Calculations on In₄AlP₄Sb (space group Imm2) (+0.75% [010] uniaxial strain) with DFT-PBEsol yield a softest optical mode frequency at q = 0 (negative if unstable) of 34.86 cm⁻¹.

Calculations on Ba2AgZrTe5 (space group Cmc21) with r²SCAN+rVV10 yield an electron occupation of the 4d subshell per silver atom of 9.8, a silver 4d band centre (filled states only, Fermi level at zero) of -4.36 eV, an electron occupation of the 5p subshell per barium atom of 6.0, a barium 5p band centre (filled states only, Fermi level at zero) of -13.02 eV, an electron occupation of the 4d subshell per zirconium atom of 2.8 and a zirconium 4d band centre (filled states only, Fermi level at zero) of -2.50 eV.

With r²SCAN shifted to the HSE06 gap, we obtain for LaCuMgS₃ (space group P2₁/m) a calculated offset of the absorption onset above the band gap of 0.40 eV, a photon energy hν at the 10 per micron onset of direct absorption of 3.44 eV, an α at 589 nm (direct transitions only) of 0.41 per μm and an ideal solar cell efficiency for a 0.5 μm thick absorber with direct absorption only of 14.8 %.

With DFT (r2SCAN), we obtain for LaRhPtGe2 (space group P4/nmm) an elastic constant C11 of 217 GPa, an elastic constant C12 of 91.2 GPa, an elastic constant C13 of 114 GPa, an elastic constant C33 of 190 GPa, an elastic constant C44 of 67.4 GPa and an elastic constant C66 of 58.5 GPa.

With DFT (r2SCAN), we obtain for Ca2PtRhO6 (space group C2/m) an effective electron mass in the b direction of 7.4 mₑ, an electron effective mass along the c axis of 16 mₑ and an electron effective mass m_e* along the a direction of 48 mₑ.

With DFT (r2SCAN), we obtain for the 119Sn Mössbauer spectrum of La2SnO5 (space group Pnma) a Sn isomer shift relative to CaSnO₃ or SnO₂ of 0.20 mm/s, a quadrupolar splitting for Sn of 0.62 mm/s, an electric field gradient V_zz at Sn of -6.60 ×10²¹ V/m² and a η_Q(Sn) of 0.94.

With r²SCAN+rVV10, we obtain for the 121Sb Mössbauer spectrum of FrHgSbTe3 (space group P21/m) a Sb isomer shift δ (vs. InSb) of -6.55 mm/s, an e²qQ for Sb of 3.75 mm/s, an electric field gradient V_zz at Sb of -8.56 ×10²¹ V/m² and a η_Q(Sb) of 0.17.

With PBEsol+SOC, we obtain for Li₂PtIn (space group F4̄3m) a temperature coefficient of resistivity at room temperature of 0.36 % per K, a volume resistivity at 77 K of 1.8 μΩ cm, an electrical resistivity ρ at room temperature of a 8 nm wire oriented along the most favourable of the three axes of 23 μΩ cm, a current-weighted average electron MFP ⟨ℓ⟩ at room temperature of 11 nm, a τ_Drude (300 K) of 11 fs and a Wiedemann–Franz electronic thermal conductivity at room temperature of 77 W m-1 K-1.

Calculations on Sc₂MoFe₅B₂ (space group P4/mbm) with DFT (r2SCAN) yield a heat of formation of -0.13 eV/atom.

Calculations on ZnAl₂O₄(110) on top of AgI(110) with r²SCAN+rVV10 yield a work of separation W_sep of 0.51 J m-2, a d_min (film–substrate) of 2.17 Å and an interface dipole potential of 0.54 eV.

With DFT (r2SCAN), we obtain for HfZrV₂As₂ (space group I4mm) a V-projected spin moment magnitude from a calculation with spin-orbit coupling of 1.05 Bohr magnetons.

With r²SCAN+rVV10, we obtain for SrO(100) on top of CaSnF₆(112̄0) a work of separation W_sep of 0.549 J m-2, a d_min (film–substrate) of 2.16 Å and an interface dipole potential of -0.611 eV.